Simulation summary

B4BaS7 in Pmn2_1, orthorhombic, at a temperature of 600 K by DFT (r2SCAN) => frequency below which heat is carried in 100 nm grains (50%) 116 cm-1, frequency below which heat is carried in 100 nm grains (90%) 324 cm-1
H4La2S in R-3m, rhombohedral, at a temperature of 600 K by DFT (r2SCAN) => frequency below which heat is carried in 100 nm grains (50%) 97 cm-1, frequency below which heat is carried in 100 nm grains (90%) 165 cm-1
Cr3Mg2MnS8 in R-3m, rhombohedral, at a temperature of 300 K by DFT (r2SCAN) => frequency below which heat is carried in 100 nm grains (50%) 75 cm-1, frequency below which heat is carried in 100 nm grains (90%) 218 cm-1
InLiO8Rh4 in F-43m, cubic, at a temperature of 300 K by DFT (r2SCAN) => frequency below which heat is carried in 100 nm grains (50%) 97 cm-1, frequency below which heat is carried in 100 nm grains (90%) 241 cm-1
Ba3CoO9Ru2 in Cmcm, orthorhombic, at a temperature of 600 K by r²SCAN+U => frequency below which heat is carried in 100 nm grains (50%) 63 cm-1, frequency below which heat is carried in 100 nm grains (90%) 317 cm-1
Sr3Rh2O6 in R-3c, at 300 K by DFT (r2SCAN) => frequency below which heat is carried in 100 nm grains (50%) 81 cm-1, frequency below which heat is carried in 100 nm grains (90%) 229 cm-1
Cr4F11O in C2, monoclinic, at a temperature of 300 K by r²SCAN+U => frequency below which heat is carried in 100 nm grains (50%) 100 cm-1, frequency below which heat is carried in 100 nm grains (90%) 229 cm-1
Ba3NiSb2O9 in P63/mmc, at 300 K by r²SCAN+U => frequency below which heat is carried in 100 nm grains (50%) 69 cm-1, frequency below which heat is carried in 100 nm grains (90%) 308 cm-1
Ba2RuO2Se2 in C2/m, at 600 K by DFT (r2SCAN) => frequency below which heat is carried in 100 nm grains (50%) 59 cm-1, frequency below which heat is carried in 100 nm grains (90%) 332 cm-1
F6NiSn in R-3, rhombohedral, at a temperature of 600 K by r²SCAN+U => frequency below which heat is carried in 100 nm grains (50%) 69 cm-1, frequency below which heat is carried in 100 nm grains (90%) 168 cm-1
LiInSe2 in Pna21, at 300 K by r²SCAN+rVV10 => frequency below which heat is carried in 100 nm grains (50%) 39 cm-1, frequency below which heat is carried in 100 nm grains (90%) 80 cm-1
GaMoO3 in C2/c, monoclinic, at a temperature of 600 K by r²SCAN+U => frequency below which heat is carried in 100 nm grains (50%) 73 cm-1, frequency below which heat is carried in 100 nm grains (90%) 217 cm-1